At the r2SCAN+rVV10 level, monoclinic chromium niobium selenide (CrNbSe$_4$) (P2/m) shows a shear elastic modulus of 19.0 GPa, a modulus of elasticity of 48.2 GPa, a ν of 0.27, a crystallographic density D$_x$ of 5.71 g/cc, a K of 30.9 GPa and a Ranganathan–Ostoja-Starzewski anisotropy index of 4.7.
At the r2SCAN level, rhombohedral ordered Cd$_{0.6}$Hg$_{0.2}$Zn$_{0.2}$S (R3m) shows an effective mass of electrons of 0.13 m₀.
At the r2SCAN level, monoclinic intermetallic Mg$_8$Ni$_2$Rh (C2/m) shows an average Bader charge of Mg of 1.42 e, an average Bader charge of Ni of -3.48 e and an average Bader charge of Rh of -4.43 e.
According to r2SCAN, Ga4N3P (Pm) has an E$_{form}$ of -0.41 eV per atom.
At the HISS+SOC level, tetragonal Na$_2$Ca$_2$SbBi (P4mm) (remark: without LO-TO splitting) shows a highest phonon wavenumber at q = 0 (without LO–TO splitting) of 210 cm^-1.
At the LDA level, AlBN2 (Pm) (+1% uniaxial strain along [100]) shows a lowest ω$_{opt}$(Γ) (< 0 if imaginary) of 279.9 cm^-1.
At the r2SCAN+U level, rhombohedral Pr$_3$Mn$_2$Sb$_3$O$_{14}$ (R$\bar{3}$m) shows an electric field gradient V$_{zz}$ at Sb of -15.5 ×10²¹ V/m², an EFG asymmetry parameter η at the Sb site of 0.03, an absolute value of the nuclear quadrupole coupling constant of antimony of 204 MHz and a highest ν$_{NQR}$(Sb) of 61.2 MHz.
According to PET-MAD-S 1.6 (machine-learned potential), trigonal ordered In$_{1.5}$Ga$_{0.5}$NAs (P3m1) has an elastic stiffness constant C$_{44}$ of 34.11 GPa, a Poisson's ratio ν$_H$ in the Hill approximation of 0.303, a Vickers hardness (empirical model) of 5.927 GPa, a longitudinal wave speed c$_L$ in a polycrystal of 4.769 km s⁻¹, an isotropic aggregate V$_S$ of 2.534 km s⁻¹ and a Debye characteristic temperature from elastic data of 310.0 K.
According to r2SCAN+rVV10, rhombohedral KPrSeS (R3m) has a density-of-states mass of conduction electrons of 1.4 m₀, a 300 K effective density of conduction-band states N$_C$ of 4e+19 cm⁻³, an energy of the next conduction band above the lowest one of 2.31 eV, a hole effective mass of 0.86 m₀, a valence-band density-of-states effective mass of 1.6 m₀ and an effective valence band density of states (300 K) of 5.1e+19 cm⁻³.
According to r2SCAN+rVV10, the (101) surface of C9H7AgBF4N7 (P21/m) (ending in 2 F over F, B, 4 H and 4 C) has a surface energy per unit area of 0.20 J/m2.
At the r2SCAN+rVV10 level, monoclinic strontium yttrium telluride (Sr$_2$Y$_3$Te$_6$) (C2/m) shows an elastic tensor component C$_{44}$ of 31.5 GPa, an elastic tensor component C$_{55}$ of 32.2 GPa, an elastic tensor component C$_{66}$ of 26.2 GPa, an elastic tensor component C$_{15}$ of -14.4 GPa, an elastic tensor component C$_{25}$ of 12.6 GPa and an elastic tensor component C$_{35}$ of -0.8 GPa.
At the r2SCAN+rVV10 level, melt-quenched amorphous 52ZnO–48SnO2 (mol%) (remark: a learned potential made the glass) shows a phonon heat capacity C$_v$(100 K) in the harmonic approximation of 0.187 kJ/(kg K), a phonon heat capacity C$_v$(150 K) in the harmonic approximation of 0.272 kJ/(kg K), a phonon heat capacity C$_v$(200 K) in the harmonic approximation of 0.337 kJ/(kg K), a phonon heat capacity C$_v$(250 K) in the harmonic approximation of 0.385 kJ/(kg K), a phonon heat capacity C$_v$(300 K) in the harmonic approximation of 0.419 kJ/(kg K) and a phonon heat capacity C$_v$(400 K) in the harmonic approximation of 0.463 kJ/(kg K).
According to HSEsol, orthorhombic potassium silver niobium selenide (KAg$_2$NbSe$_4$) (Ama2) has a calculated energy band gap of 2.23 eV.
According to r2SCAN, ZrNbNi6 (P-6m2) has a minimum Ni–Ni interatomic distance of 2.44 angstrom, a shortest Nb–Ni distance of 2.59 angstrom and a shortest Zr–Ni distance of 2.59 angstrom.
At the HSE06 level, the Si 2p3/2 XPS peak of orthorhombic Zn$_2$SiO$_5$ (Imm2) shows a binding energy with respect to the top of the valence band of 99.40 eV.
At the r2SCAN level, orthorhombic Ag$_2$SbAsSe$_4$ (Imma) shows a crystallographic density D$_x$ of 6.686 g/cc, a mean nearest-neighbour (NN) spacing of 2.796 angstrom, an a of 7.930 angstrom, a unit-cell parameter b of 8.078 angstrom, a lattice parameter c of 11.29 angstrom and a Sb-site bond length averaged over the 6 nearest neighbours of 2.859 angstrom.